Simulation summary

aluminum(110) on an yttrium scandate (001) substrate by r2SCAN+rVV10 (remark: this method failed a lab check: work of separation) => work of separation per unit area 1.82 J m⁻²
CuGd₃O₆ [P1̄] by r2SCAN (remark: has imaginary modes) => largest imaginary phonon frequency -34 cm^-1, max. phonon frequency 653 cm^-1, highest zone-center longitudinal optical phonon frequency 649 cm^-1